B in place of Si at the interface of SiO2 on Si(110), abrupt model (1.59×10¹⁴ per cm²) was studied in HSE (remark: a nearly equal site gives another shift; includes band bending; an idealized interface; this method failed its lab check), where its dopant-induced potential step at the SiO₂/Si interface (positive when SiO₂ bands rise relative to Si) equals 0.32 eV.

Na as an interstitial at the interface of SiO2 on Si(001), model with a dimer (1.69×10¹⁴ per cm²) was studied in r²SCAN (remark: includes band bending; an idealized interface; this method failed its lab check), where its dopant-induced potential step at the SiO₂/Si interface (positive when SiO₂ bands rise relative to Si) equals -1.49 eV.